With r²SCAN+rVV10, we obtain for Y2Co2Se5 (Cm) a total spin moment per formula unit of 0.00 μB.

Calculations on La4Zn2O (Fd-3m) with r²SCAN+rVV10 yield a total spin moment per formula unit of 0.00 μB.

With HSE06 hybrid DFT, we obtain for bronze-phase TiO2 a total spin moment per formula unit of 0.00 μB.

Calculations on FeCo2Zn (Fm-3m) with BEEF-vdW yield a total spin moment per formula unit of 5.00 μB.

With r²SCAN+U, we obtain for Mn3WO6 (R-3) a total spin moment per formula unit of 5.0 μB.

With DFT (PBEsol), we obtain for MnSnF6 (R-3) (remark: not the ground state) a total spin moment per formula unit of 5.00 μB.

Calculations on Rb2NaCrI6 (P-3m1) with r2SCAN meta-GGA (remark: other calculations of this phase find no net moment) yield a total spin moment per formula unit of 3.0 μB.

With PBE0, we obtain for ordered scheelite-type Bi3FeMo2O12 (remark: in its own antiferromagnetic order) a total spin moment per formula unit of 0.00 μB.

With r²SCAN+D3, we obtain for A15 Ti3Ir (Pm-3n) a total spin moment per formula unit of 0.33 μB.

With r2SCAN meta-GGA, we obtain for NpB2C (R-3m) a total spin moment per formula unit of 0.00 μB.

Calculations on Ba4SnGe (C2/c) with r2SCAN meta-GGA yield a total spin moment per formula unit of 0.64 μB.

With r²SCAN+rVV10, we obtain for Ba2MgP2 (Cmc2_1) a total spin moment per formula unit of 0.00 μB.

Calculations on Y3MgIn2 (Cmmm) with r²SCAN+rVV10 yield a total spin moment per formula unit of 0.00 μB.

Calculations on La3AgSnS7 (P6_3) with HSE06 hybrid DFT yield a total spin moment per formula unit of 0.00 μB.

Calculations on Sc2GeAs (R-3m) with r2SCAN meta-GGA yield a total spin moment per formula unit of 0.00 μB.

With r2SCAN meta-GGA, we obtain for LiGa3P2Se2 (Fmm2) a total spin moment per formula unit of 0.00 μB.